First-principles data

| crystal | symmetry | case | method | strain energy per atom [meV per atom] | average of the two in-plane principal stresses (tension taken as positive) [GPa] |
|---|---|---|---|---|---|
| HgZnSSe | R3m | +3% biaxial strain in the (0001) plane, other dimensions held | PBEsol | 15.28 | 3.337 |
| Cr<sub>4</sub>Ru | I4/m | -2% biaxial strain in the (100) plane | MACE-MPA-0 (machine-learned potential) | 11.58 | -7.625 |